Computed values

We ran r2SCAN+rVV10 on cubic LaAlO3(100) on top of stannite Ag2ZnSnS4(001) and found that its interfacial work of separation is 0.899 J/m², its minimum atom–atom distance between film and substrate is 2.42 Å and its interface dipole Δ is 0.256 eV.
When the (010) surface of Ni5GaAl2 (space group Cmmm) (no spin) is calculated with r2SCAN, the γ_surf is 2.14 J/m².